We ran r2SCAN meta-GGA on Na2IrO4 (Pbam) and found that its volume of the unit cell (Z = 2) is 168.8 Å³.
When AlGa3N2Sb2 (R3m) is calculated with HISS, the volume of the unit cell (hexagonal axes) is 451.3 Å³ and the number of formula units Z is 3.